Computed values

film of Ag on Cd2SeTe(110) by r2SCAN -> interfacial energy 0.66 J/m²